Simulation summary

RbPbCl3 (R-3); DD-r2SCANH; computed energy band gap: 6.16 eV
FeAsO₄ (ferric arsenate) (#152); r2SCAN+U; computed energy band gap: 3.26 eV
Ag₂HfAs₂ (#164); PBEsol; computed energy band gap: 0.00 eV
CsLiZnF₆ (#149), +4.5% [112̄0]/[11̄00] shear strain; MGGAC; computed energy band gap: 0.00 eV